DFT results

Mg₂Ir₄InGe₃ (space group P4̄m2, tetragonal) was studied in HSEsol, where its unit cell volume equals 171.8 Å³ and its number of atoms in the cell equals 10.
Within PET-OMAD-S (machine-learned potential), Rb₂P₃N₃ (space group Fmmm, orthorhombic) is found to have a unit-cell volume (Z = 4) of 762.9 Å³.
Within r²SCAN, ReAlSi (space group I4mm, tetragonal) is found to have a cell volume V (Z = 2) of 80.64 Å³.
W2IrNi (space group Pmm2) was studied in MS-B86bl, where its volume of the conventional unit cell (Z = 1) equals 55.91 Å³.
Within HSE, ZrTiPd (space group P4/mmm) is found to have a volume of the conventional unit cell (6 atoms) of 107.8 Å³ and a volume per atom of 17.96 Å³.
Within PET-MAD-S 1.6 (machine-learned potential), Ti₂HfCN₂ (space group Imm2, orthorhombic) is found to have a volume of the conventional unit cell (12 atoms) of 126.6 Å³.
Within r²SCAN, Ti2Mo5 (space group I4/mmm) is found to have a unit cell volume (14 atoms) of 218.8 Å³.
Mg4SnSe4Te (space group R3m) was studied in GGA-PBEsol, where its unit cell volume (hexagonal axes, Z = 3) equals 690.2 Å³.
Within GGA-PBE, Na3Cu3NAs (space group Pmmm) is found to have a conventional cell volume (Z = 1) of 215.8 Å³.
Within PET-OMat-S (machine-learned potential), CdZnSe₂ (space group P6₃mc, hexagonal) is found to have a unit-cell volume of 213.7 Å³ and a number of formula units Z of 2.
Mo₄Re (space group I4/m, tetragonal) was studied in GGA-PBEsol, where its unit cell volume equals 151.9 Å³, its number of atoms in the cell equals 10 and its volume per atom equals 15.19 Å³.
Within r²SCAN, ThPd (space group Pnma) is found to have a unit cell volume (Z = 4) of 195.4 Å³.
ScAlN₂ (space group P4/mmm, tetragonal) was studied in GGA-PBEsol, where its unit cell volume equals 39.79 Å³ and its number of formula units Z equals 1.
Within r²SCAN, BaP₂N₄ (space group P3̄1m, trigonal) is found to have a volume of the conventional unit cell (Z = 2) of 185.2 Å³.
Within r²SCAN0, Pb₃ZnSTe₃ (space group R3m, rhombohedral) is found to have a unit-cell volume (hexagonal axes) of 871.9 Å³, a number of formula units Z of 3 and a volume per atom of 36.33 Å³.
Mo₃P₂Te₂ (space group R3m, rhombohedral) was studied in r²SCAN+D4, where its unit cell volume (hexagonal axes) equals 397.1 Å³, its number of atoms in the cell equals 21 and its volume per atom equals 18.91 Å³.
Within BEEF-vdW, Cd₃In₃Bi₃SeS₂ (space group Cm, monoclinic) is found to have a unit cell volume of 835.1 Å³ and a number of formula units Z of 2.
TaNbTe (space group P4/nmm, tetragonal) was studied in r²SCAN+rVV10, where its volume of the conventional unit cell equals 129.0 Å³, its number of formula units Z equals 2 and its volume per atom equals 21.50 Å³.
TiV₂N (space group P4/nmm, tetragonal) was studied in GGA-PBEsol, where its unit cell volume (Z = 2) equals 91.17 Å³ and its volume per atom equals 11.40 Å³.
BaAg₂SnS₄ (space group I222, orthorhombic) was studied in r²SCAN, where its unit cell volume (16 atoms) equals 406.4 Å³.
TiTa2NbC4 (space group I-4m2) was studied in GGA-PBEsol, where its unit cell volume equals 171.6 Å³, its number of atoms in the cell equals 16 and its volume per atom equals 10.72 Å³.
Within PET-OMAD-S (machine-learned potential), CaNi₂Si₂ (space group I4/mmm, tetragonal) is found to have a volume of the unit cell of 148.9 Å³ and a number of atoms in the cell of 10.
Within GGA-PBEsol, YLuCu₄O₈ (space group I4̄, tetragonal) is found to have a cell volume of 296.4 Å³ and a number of atoms in the cell of 28.
Within GGA-PBE, wurtzite zinc sulfide (space group P6₃mc, hexagonal) is found to have a cell volume (Z = 2) of 81.29 Å³.
YZr₅O₁₂ (space group P1, triclinic) was studied in r²SCAN, where its cell volume (18 atoms) equals 212.2 Å³.
Zr₂HgN (space group Cmcm, orthorhombic) was studied in HSE, where its unit cell volume (16 atoms) equals 267.0 Å³.
Ga₂SbBi (space group P4̄m2, tetragonal) was studied in LC-ωPBE, where its unit cell volume equals 111.9 Å³ and its number of formula units Z equals 1.
Mg2SnSiN4 (space group I-42m) was studied in r²SCAN, where its cell volume equals 193.0 Å³ and its number of formula units Z equals 2.
Within GGA-PBEsol, CoPt4 (space group R-3m) is found to have a unit cell volume (hexagonal axes, 15 atoms) of 214.4 Å³.
Within BEEF-vdW, B1 cerium nitride is found to have a volume of the conventional unit cell of 133.9 Å³, a number of formula units Z of 4 and a volume per atom of 16.74 Å³.
Within HSE, Rh3Zn (space group Pm-3m) is found to have a conventional cell volume (4 atoms) of 54.23 Å³.
V₄BC₂ (space group Cmcm, orthorhombic) was studied in r²SCAN, where its unit cell volume (28 atoms) equals 275.0 Å³ and its volume per atom equals 9.820 Å³.